{"formula": "InNaSe2", "sg": "No. 122", "xc": "r²SCAN+D3(BJ)-ATM", "conventional cell volume (16 atoms) [Å³]": 474.4}
{"formula": "SnGeO2", "sg": "No. 129", "xc": "vdW-DF-cx", "volume of the conventional unit cell (8 atoms) [Å³]": 128.4, "volume per atom [Å³]": 16.05}
{"formula": "Ag2F3", "sg": "No. 167", "xc": "r2SCAN meta-GGA", "volume of the conventional unit cell (hexagonal axes) [Å³]": 455.8, "number of atoms in the cell": 30}
{"formula": "CdPd4Ba", "sg": "No. 65", "xc": "r2SCAN meta-GGA", "conventional cell volume (Z = 2) [Å³]": 243.2, "volume per atom [Å³]": 20.27}
{"formula": "ZrNiCuAl", "sg": "P-3m1", "xc": "PET-OMat-S (machine-learned potential)", "conventional cell volume [Å³]": 120.6, "number of atoms in the cell": 8}
{"formula": "Bi8AuNi3", "sg": "No. 148", "xc": "r2SCAN meta-GGA", "unit cell volume (hexagonal axes) [Å³]": 879.9, "number of formula units Z": 3}
{"formula": "Pb3Te2Br2", "sg": "No. 166", "xc": "r²SCAN+rVV10", "unit cell volume (hexagonal axes) [Å³]": 727.0, "number of formula units Z": 3}
{"formula": "TaBeB", "sg": "P-6m2", "xc": "r2SCAN meta-GGA", "cell volume V (3 atoms) [Å³]": 29.61}
{"formula": "In2Al3As5", "sg": "R-3m", "xc": "r2SCAN meta-GGA", "volume of the conventional unit cell (hexagonal axes) [Å³]": 603.6, "number of atoms in the cell": 30}
{"formula": "SnCa2Te3", "sg": "No. 164", "xc": "HSE06 hybrid DFT", "unit cell volume (Z = 1) [Å³]": 196.1, "volume per atom [Å³]": 32.68}
{"formula": "Cu2EuSrAs2", "sg": "No. 164", "xc": "DFT (PBEsol)", "cell volume [Å³]": 125.0, "number of formula units Z": 1}
{"formula": "Al3RhMg3Si2", "sg": "No. 189", "xc": "DFT (PBEsol)", "unit-cell volume [Å³]": 151.8, "number of atoms in the cell": 9}
{"formula": "AuLi3Na2O4", "sg": "No. 12", "xc": "r²SCAN+rVV10", "unit cell volume (Z = 2) [Å³]": 232.6}
{"formula": "AlIn2F9", "sg": "No. 150", "xc": "r2SCAN meta-GGA", "volume of the conventional unit cell (Z = 1) [Å³]": 184.4, "volume per atom [Å³]": 15.37}
{"formula": "PbB2HfSe6", "sg": "No. 148", "xc": "HSE06 hybrid DFT", "volume of the conventional unit cell (hexagonal axes, Z = 3) [Å³]": 758.7}
{"formula": "ZrHf4STe9", "sg": "No. 8", "xc": "rVV10", "conventional cell volume [Å³]": 922.3, "number of formula units Z": 2, "volume per atom [Å³]": 30.74}